orthorhombic Mn6Mo2W [Fmmm] by r2SCAN+rVV10 (remark: doubtful) -> volume 14 Å³/atom
monoclinic Rh4Si5 [P21/m] by r²SCAN -> volume 14 Å³/atom
triclinic BaCa3Si10O6N12 [P1] by r²SCAN -> volume 12 Å³/atom
trigonal VZr2Se6 [P-31m] by BEEF-vdW -> volume 26 Å³/atom
tetragonal ScPt2Zn4 [P42/mnm] by r²SCAN -> volume 16 Å³/atom
orthorhombic MgZnLa2Al2 [Immm] by HSE -> volume 25 Å³/atom
monoclinic SbGa3Se4Te2 [Cm] by r²SCAN -> volume 30 Å³/atom
Mg3Ga5 [Cmcm] by r²SCAN -> volume 19 Å³/atom